Task: estimate the r2SCAN result for TiMnIrSi (F-43m).
Answer: entropy of lattice vibrations at 50 K 4.0 J/(mol K), entropy of lattice vibrations at 100 K 20.8 J/(mol K), entropy of lattice vibrations at 200 K 61.6 J/(mol K), entropy of lattice vibrations at 298 K 94.4 J/(mol K), entropy of lattice vibrations at 600 K 159.6 J/(mol K) and entropy of lattice vibrations at 1000 K 209.2 J/(mol K)

Q: What does r2SCAN give for tetragonal Fe<sub>4</sub>Pd<sub>15</sub>Cu (P4/mmm)?
A: The energy above the convex hull is 18 meV/atom, the E<sub>coh</sub> is 4.34 eV/atom, the DOS at E<sub>F</sub> is 0.63 per eV per atom, the bare electronic specific heat coefficient γ is 29.6 mJ/(mol K²) and the ρ is 10.91 g cm⁻³.

Q: What does r2SCAN give for orthorhombic CoNi<sub>2</sub>Cu (Pmmm)?
A: The energy above the convex hull is 55 meV/atom, the E<sub>coh</sub> is 4.44 eV/atom, the DOS at E<sub>F</sub> is 0.70 per eV per atom, the bare electronic specific heat coefficient γ is 6.64 mJ/(mol K²) and the ρ is 9.22 g cm⁻³.

Task: estimate the r2SCAN result for tetragonal CrNi<sub>4</sub> (I4/m).
Answer: energy above the convex hull 45 meV/atom, E<sub>coh</sub> 4.37 eV/atom, DOS at E<sub>F</sub> 1.38 per eV per atom, bare electronic specific heat coefficient γ 16.30 mJ/(mol K²) and ρ 8.81 g cm⁻³